Simulation summary

* NaAg3Th2O6 in C2/m: TASK calculated excess of the least direct gap over the band gap in TASK 0.04 eV
* MgZnO₂ in P6₃/mmc, no. 194: TASK calculated excess of the least direct gap over the band gap in TASK 0.00 eV